Computed values

Pt₂Sn₃/4H-SiC(0001) contact; r²SCAN with HSE06 band edges (remark: this method failed its lab check); Ec − EF at the interface: 1.51 eV; EF − Ev at the interface: 1.62 eV
Ag2ZnF4 (Pbam); PBEsol; formation energy from the elements: -1.48 eV/atom
Ir₃LaSi₇ (R3̄c); r²SCAN; La-site Vzz: 7.85 ×10²¹ V/m²; electric field gradient asymmetry η at the lanthanum nucleus: 0.00; La NQCC (absolute value): 39.1 MHz; highest nuclear quadrupole resonance frequency of lanthanum: 8.38 MHz
ScTe₂ (P3̄m1); r²SCAN+D4; ρ_calc: 5.45 g/cm3; DOS(EF): 0.60 per eV per atom
AlGePSr₂ (P2₁/m), Ge-on-Al antisite, under the most favorable growth conditions for the defect; r²SCAN+rVV10 with HSE06 band edges; formation energy at the VBM for charge state +1: 0.54 eV; formation energy at the VBM for charge state 0: 1.01 eV
AlGeNi (F4̄3m); PBEsol; volume: 14.5 Å³ per atom
Bi₂Te₃ (R3m), mobile electrons; HSE06 with spin–orbit coupling; maximum S²σ/τ at 900 K for abs(S) ≥ 100 μV/K: 16 ×10¹⁰ W/(m K² s)
PtNiCuAl3 (P3m1), -2.4% uniaxial strain along [1-100]; r²SCAN; a-axis lattice constant: 4.126 Å; unit cell dimension c: 5.176 Å; ρ_calc: 8.517 g/cm3; ⟨dNN⟩: 2.511 Å; minimum first-shell coordination distance d_min of Pt: 2.556 Å; longest center-to-vertex distance in the Pt coordination polyhedron: 2.612 Å